Crystal	Space group	Theory	Result
V4IrAu	P4/mmm	HSE06 hybrid DFT	unit-cell volume (Z = 1) 83.60 Å³
SnAl	R-3m, no. 166	SevenNet-0 (machine-learned potential)	unit cell volume (hexagonal axes) 134.4 Å³; number of atoms in the cell 6